r2SCAN predicts that LaSc2Se4 in Cmcm has a reflectance at a wavelength of 450 nm of 30 %, a reflectance at a wavelength of 550 nm of 22 %, a reflectance at a wavelength of 633 nm of 19 % and a reflectance at a wavelength of 650 nm of 18 %.

r2SCAN predicts that Ti3BiH in Pm-3m has a reflectance at a wavelength of 450 nm of 48 %, a reflectance at a wavelength of 550 nm of 54 %, a reflectance at a wavelength of 633 nm of 53 % and a reflectance at a wavelength of 650 nm of 53 %.